First-principles data

* TcN (space group P63/mmc): optB88-vdW unit-cell volume (Z = 2) 39.16 Å³, volume per atom 9.791 Å³
* C10H2Ag4O8 (space group P21/c): r2SCAN+rVV10 unit-cell volume 545.3 Å³, number of formula units Z 2